First-principles data

formula & symmetry & case & method & E_strained − E_unstrained [meV/atom] & half-trace of the in-plane stress tensor (compression negative) [GPa] \\
\hline
delafossite AgAlO2 & R-3m & +0.75% biaxial strain in the (10-10) plane & PET-MAD-S 1.6 (machine-learned potential) & 1.584 & 2.986 \\